Computed values

Crystal; Functional; Remark; Result; experimental value
NbGe2/GaN(10-10); r2SCAN with HSE06 band edges; this method failed its lab check; "barrier height ΦBn 0.70 eV; barrier height ΦBp 2.45 eV"; -
P63/mmc Pm(0001) on Imma Ca3GeO(121); r2SCAN+rVV10 with HSE06 band edges; "this method failed a lab check: a barrier's change between two metals on one substrate; 4f levels left out"; "barrier height ΦBn 0.44 eV; barrier height ΦBp 0.17 eV"; -
I41md TaP(001)/P42/mnm Bi2MgO6(110) stack; r2SCAN+rVV10 with HSE06 band edges; this method failed a lab check: a barrier's change between two metals on one substrate; "barrier height ΦBn -1.18 eV; barrier height ΦBp 2.25 eV"; -
P4/mmm NbRu(101)/I4/mmm Ba3In2O6(001) stack; r2SCAN+rVV10 with HSE06 band edges; this method failed a lab check: a barrier's change between two metals on one substrate; "barrier height ΦBn 0.0171 eV; barrier height ΦBp 2.10 eV"; -
TiS3 monolayer on a ZrSiTe electrode; r2SCAN+rVV10 with HSE06 band edges; this method failed a lab check: a barrier's change between two contacts, against spectra; "barrier height ΦBn 0.38 eV; barrier height ΦBp 0.736 eV"; -
HfIr3/ZnO(000-1); r2SCAN with HSE06 band edges; this method failed its lab check; "barrier height ΦBn 0.01 eV; barrier height ΦBp 2.49 eV"; -
P213 PdGa(100)/R-3 CaMgC2O6(10-14) stack; r2SCAN+rVV10 with HSE06 band edges; this method failed a lab check: a barrier's change between two metals on one substrate; "barrier height ΦBn 3.08 eV; barrier height ΦBp 4.12 eV"; -
P213 CoSi(110)/Fd-3m Ca2Ta2O7(110) stack; r2SCAN+rVV10 with HSE06 band edges; this method failed a lab check: a barrier's change between two metals on one substrate; "barrier height ΦBn 1.52 eV; barrier height ΦBp 2.20 eV"; -
P-3m1 SiTe2(01-11)/I4/mmm BaO2(001) stack; r2SCAN+rVV10 with HSE06 band edges; this method failed a lab check: a barrier's change between two metals on one substrate; "barrier height ΦBn 2.87 eV; barrier height ΦBp 0.99 eV"; -
P63/mmc Ru(0001)/R-3c Al2O3(0001) stack; r2SCAN+rVV10 with HSE06 band edges; this method failed a lab check: a barrier's change between two metals on one substrate; "barrier height ΦBn 3.75 eV; barrier height ΦBp 4.44 eV"; -
P63/mmc TiSe(10-10) on P21/c CaTiSiO5(100); r2SCAN+rVV10 with HSE06 band edges; this method failed a lab check: a barrier's change between two metals on one substrate; "barrier height ΦBn 0.40 eV; barrier height ΦBp 4.34 eV"; -
Au(111)/TeO2(100) interface; r2SCAN+rVV10 with HSE06 band edges; -; barrier height ΦBn 2.42 eV; -
Fm-3m Cu(100)/Fd-3m Gd2Sn2O7(110) stack; r2SCAN+rVV10 with HSE06 band edges; "this method failed a lab check: a barrier's change between two metals on one substrate; 4f levels left out"; "barrier height ΦBn 1.51 eV; barrier height ΦBp 3.04 eV"; -
monolayer InSe on RuO2(110); r2SCAN+rVV10 with HSE06 band edges; this method failed a lab check: a barrier's change between two contacts, against spectra; "barrier height ΦBn 1.141 eV; barrier height ΦBp 1.271 eV"; -
Im-3m Fe(110)/C2/c LuNbO4(22-1) stack; r2SCAN+rVV10 with HSE06 band edges; this method failed a lab check: a barrier's change between two metals on one substrate; "barrier height ΦBn 1.54 eV; barrier height ΦBp 3.66 eV"; -
In on InP(001); r2SCAN with HSE06 band edges; "this method failed a lab check: a barrier's change between two contacts on one III–V crystal; this method failed a lab check: a barrier's change between two nitrides or other such compounds on Si or Ge"; "barrier height ΦBn 0.41 eV; barrier height ΦBp 0.92 eV"; In on InP: Schottky barrier for electrons = 0.3 eV (n-type, approximate typical value)
P6/mmm LaCu2(10-11) on P21/c La2Si2O7(001); r2SCAN+rVV10 with HSE06 band edges; this method failed a lab check: a barrier's change between two metals on one substrate; "barrier height ΦBn 2.39 eV; barrier height ΦBp 4.56 eV"; -
a-Zr0.9Ba0.1O1.9 deposited on GaN; r2SCAN with hybrid band edges; "a learned potential made the glass; this method failed a lab check: barrier for electrons"; conduction-band offset ΔEc (barrier for electrons) 1.46 eV; -
CoGa3/AlSb(001); r2SCAN with HSE06 band edges; this method failed its lab check; "barrier height ΦBn 0.99 eV; barrier height ΦBp 0.58 eV"; -
Ca5Au3/Si(001); r2SCAN with HSE06 band edges; this method failed its lab check; "barrier height ΦBn 0.08 eV; barrier height ΦBp 1.04 eV"; -
P6/mmm NdGa2(0001)/Ama2 Sr2GeSe4(010) stack, coincidence cell 2; r2SCAN+rVV10 with HSE06 band edges; "this method failed a lab check: a barrier's change between two metals on one substrate; 4f levels left out"; "barrier height ΦBn 1.04 eV; barrier height ΦBp 1.59 eV"; -
Pt2Si/Si(111), with Ti segregation; r2SCAN with HSE06 band edges; this method failed its lab check; "barrier height ΦBn 0.45 eV; barrier height ΦBp 0.67 eV"; -
Rh2P/H-terminated diamond(111); r2SCAN with HSE06 band edges; this method failed its lab check; "barrier height ΦBn 4.82 eV; barrier height ΦBp 0.48 eV"; -
Cmce CoGe2(110)/Fm-3m CrN(100) stack; r2SCAN+rVV10 with HSE06 band edges; this method failed a lab check: a barrier's change between two metals on one substrate; "barrier height ΦBn 0.71 eV; barrier height ΦBp 0.91 eV"; -